Mg2Si5N8 (space group Cc), (001) surface, ending in Si over Mg, from the bulk band edges; HSE06 hybrid DFT; valence band maximum below the vacuum level: 6.20 eV
C15H19NO2S (space group #2); r²SCAN+rVV10; n-type DOS effective mass: 11 m0; effective density of states in the conduction band at 300 K: 8.6e+20 cm⁻³; energy of the next conduction band above the lowest one: 0.01 eV; hole effective mass mp*: 19 m0; valence-band density-of-states effective mass: 10 m0; valence band effective density of states Nv at 300 K: 8.3e+20 cm⁻³
Ag5La4Sr (space group #123); r2SCAN meta-GGA; spectral extent of optical hyperbolicity: 0.00 eV; ⟨ε2^inter⟩ (800–2500 nm): 27
SnGeSi4 (space group P3m1); HSE06 hybrid DFT (remark: doubtful); calculated min. direct gap: 0.481 eV